Computed values

AgPSe (Pnma); r2SCAN+rVV10; net moment m per formula unit: 0.00 Bohr magnetons
L12 AlNi3; WC; net moment m per formula unit: 0.56 Bohr magnetons